formula  space group  case  method  remark  result
Y2BiIrO8  No. 65  -  r2SCAN  -  formation energy from the elements -2.13 eV atom⁻¹
BiMn7O12  C2/m  -  r2SCAN+U  -  minimum manganese–oxygen bond distance d_min 1.93 Å; minimum bismuth–oxygen bond distance d_min 2.61 Å
Ba2NbVO6  No. 139  -  HSE06  -  cutoff MFP giving half of the total lattice thermal conductivity at 300 K by the BTE with the HSE06 hybrid functional 31.5 nm; τ_4ph⁻¹/τ_tot⁻¹ for heat-carrying phonons at T = 300 K (HSE06, Boltzmann equation) 4.3 %; ratio of polycrystalline to single-crystal lattice thermal conductivity for 50 nm grains at 300 K in HSE06 61 %
SrAsF5  Pbcm  -  r2SCAN  -  density of states effective mass for electrons 1.3 m_e; effective density of states for electrons at T = 300 K 3.7e+19 per cm³; energy difference between the first and second conduction bands 0.07 eV; valence-band hole effective mass 3.1 m_e; hole DOS mass mdh 3.6 m_e; effective density of states in the valence band at 300 K 1.7e+20 per cm³
copper nickel tin sulfide (Cu2NiSnS4)  No. 5  -  r2SCAN  -  n(Cu 3d) per atom summed over filled states 9.7; Cu 3d-band center vs. EF (occupied states) -2.31 eV; n(Ni 3d) per atom summed over filled states 8.5; Ni 3d-band center vs. EF (occupied states) -2.80 eV; n(Sn 5s) per atom summed over filled states 1.3; Sn 5s-band center vs. EF (occupied states) -8.98 eV
Zr2Ti2C3  C2/m  (010) surface, 8.1 Å film  HSE06  doubtful: it includes the strain energy of another functional's geometry  surface energy per unit area 3.15 J/m^2
Sc3Pt2Al  No. 71  -3% biaxial strain in the (001) plane  PBEsol  -  volume per atom 17.9 Å^3/atom
Ba2Cu2AsP  No. 187  -  r2SCAN  -  N_5d(EF) of Ba in states/(eV·Ba atom) 0.15; N_3d(EF) of Cu in states/(eV·Cu atom) 0.037; N_4s(EF) of As in states/(eV·As atom) 0.001; N_4p(EF) of As in states/(eV·As atom) 0.14; N_3p(EF) of P in states/(eV·P atom) 0.034
CuZnP2O7  No. 2  -  r2SCAN shifted to the HSE06 gap  -  refractive index n for 589 nm light polarised almost normal to the a–b plane 1.64; refractive index for 589 nm light polarised at an angle of 10° to the b-axis 1.74; refractive index na at 589 nm 1.74
Au3Cu5  Cmmm  -  HSE06  -  volume per atom 14.2 Å^3/atom
La2IrCuC  No. 123  -  r2SCAN  -  modulus of rigidity (G) 43.6 GPa; Young modulus 114 GPa; negative ratio of transverse to axial strain 0.31; ρ 8.29 g/cm3; bulk modulus under hydrostatic loading 96.0 GPa; universal anisotropy 3.5
BaIrB  No. 64  -  r2SCAN  -  Im ε_inter at ħω = 3 eV 8.6; Im ε_inter at ħω = 5 eV 5.6
Fm-3m Au(111) on P63/mmc MoTe2(0001)  -  -  r2SCAN+rVV10  this method failed a lab check: work of separation  ideal work of separation 0.836 J/m^2
Be2In3Al2Si2N9  No. 33  -  r2SCAN  -  ρ 5.12 g/cm3; energy above the convex hull of competing phases 44 meV per atom; cohesive energy (E_coh) 5.10 eV atom⁻¹
CrSbS2  No. 11  -  r2SCAN  -  d ln M/d ln V 0.40; bulk modulus under hydrostatic loading 61.4 GPa
ordered SnS1.75Te0.25  No. 156  -  HSE06  doubtful: the cells may differ in a second way, such as a distortion that only some of them made, so their differences needn't come from the stated change  calculated energy band gap 0.00 eV